{"compound": "Ba2MgAu", "system": "slab model of the (110) surface, ≈8-Å-thick layer with the outermost Au substituted by Ag, indices in the ordered crystal's lattice basis", "method": "HSE06", "work function [eV]": 2.41}
{"compound": "LuRh3B", "space_group": "#221", "system": "(1 1 1) surface", "method": "r2SCAN", "work function [eV]": 4.68}